Simulation summary

formula; space group; method; theoretical Eg [eV]
Al₂CuSbTe₂; I4̄m2, No. 119; HSE06 hybrid DFT; 1.48
CuBiO₂; R3̄m, No. 166; r2SCAN meta-GGA; 0.73
Sn₂In₃Cu₄Sb; P3m1, No. 156; DFT (PBEsol); 0.00
BeCdTe₂; I4̄2d, No. 122; DD-r²SCANH with spin-orbit coupling; 2.74
Ba6Co5O15; P1; HSE06 hybrid DFT; 2.56
VLiSe₂; R3m, No. 160; HSE06 hybrid DFT; 0.85
ZnPt₅Y₄; C2/m, No. 12; r2SCAN meta-GGA; 0.00
La2ThPN5; I4/mcm; HSE06 hybrid DFT; 2.13
NiMg₄Cu₄O₉; C2/m, No. 12; HSE06 hybrid DFT; 3.15
Cr2TiO5; Cmcm; r²SCAN+U; 1.84
InMgCeBr₆; P3̄1c, No. 163; HSE06 hybrid DFT; 3.84
ZnPd₅; Cmmm, No. 65; r2SCAN meta-GGA; 0.00